Simulation summary

With r²SCAN+U, we obtain for CuVO7Se2 [P2_1/c] a theoretical smallest valence-to-conduction band separation at the same k-point of 0.93 eV.
Calculations on MgB10H8 [C2/c] with HSE06 yield a theoretical smallest valence-to-conduction band separation at the same k-point of 5.02 eV.
With HSE06, we obtain for Rb2AgHg2Cl8 [C2/m] a theoretical smallest valence-to-conduction band separation at the same k-point of 1.68 eV and a theoretical band gap with SOC of 1.67 eV.
With HSE06, we obtain for C18H22I2N2O7 [C2] a theoretical smallest valence-to-conduction band separation at the same k-point of 4.75 eV, a theoretical band gap with SOC of 4.65 eV and a theoretical minimum direct band gap with spin-orbit coupling of 4.72 eV.
With HSE06, we obtain for Rb6AgCl5 [C2/m] a theoretical smallest valence-to-conduction band separation at the same k-point of 3.36 eV and a theoretical band gap with SOC of 3.32 eV.
Calculations on GaBaAs [Cm] with HSE06 yield a theoretical smallest valence-to-conduction band separation at the same k-point of 1.14 eV and a theoretical band gap with SOC of 0.55 eV.
Calculations on VAgK2Cl6 [C2/m] with HSE06 yield a theoretical smallest valence-to-conduction band separation at the same k-point of 2.65 eV.
With HSE06, we obtain for Rb4Au6S5 [P-62c] a theoretical smallest valence-to-conduction band separation at the same k-point of 2.44 eV, a theoretical band gap with SOC of 2.32 eV and a theoretical minimum direct band gap with spin-orbit coupling of 2.32 eV.
Calculations on ThCs2Br4Cl2 [C2/m] with HSE06 yield a theoretical smallest valence-to-conduction band separation at the same k-point of 5.27 eV, a theoretical band gap with SOC of 5.19 eV and a theoretical minimum direct band gap with spin-orbit coupling of 5.19 eV.
Calculations on Sc2DyTl3S6 [C2/m] with HSE06 (remark: 4f levels left out) yield a theoretical smallest valence-to-conduction band separation at the same k-point of 2.24 eV, a theoretical band gap with SOC of 1.44 eV and a theoretical minimum direct band gap with spin-orbit coupling of 2.06 eV.
With HSE06, we obtain for Be2KPH2 [Cmcm] a theoretical smallest valence-to-conduction band separation at the same k-point of 3.53 eV and a theoretical band gap with SOC of 3.34 eV.
Calculations on BaI2O6 [C2/c] with HSE06 yield a theoretical smallest valence-to-conduction band separation at the same k-point of 5.12 eV, a theoretical band gap with SOC of 4.98 eV and a theoretical minimum direct band gap with spin-orbit coupling of 5.07 eV.